[r2SCAN+U] La2NiInO6 (P21/c): VBM offset between the two spin channels = 0.72 eV, conduction band edge splitting ΔE_c between spin channels = 1.55 eV
[DFT-r2SCAN] Cs2AgPdO4 (Amm2, orthorhombic): VBM offset between the two spin channels = 0.13 eV, conduction band edge splitting ΔE_c between spin channels = 0.70 eV
[r2SCAN+U] La4Co3RuO12 (P-1, triclinic): VBM offset between the two spin channels = 0.05 eV, conduction band edge splitting ΔE_c between spin channels = 1.23 eV
[DFT-r2SCAN] Na4In3RuO8 (R-3m): VBM offset between the two spin channels = 0.39 eV, conduction band edge splitting ΔE_c between spin channels = 0.58 eV